DFT results

r2SCAN run on ordered Mg0.5Zn0.5Cu2In in P4/mmm finished: energy of formation = -0.04 eV per atom
r2SCAN run on Ba6Sr2Au in Fm-3m finished: energy of formation = -0.17 eV per atom
r²SCAN+U run on indium titanium fluoride (InTiF4) in Pnma finished: energy of formation = -3.07 eV per atom
r²SCAN+rVV10 run on DyUSe4 in C2/m finished: energy of formation = -1.63 eV per atom